First-principles data

Crystal & Symmetry & Case & Method & Energy of formation [eV] \\
\hline
SrPtIn & Pnma & neutral In vacancy, In-rich & r²SCAN & 1.66 \\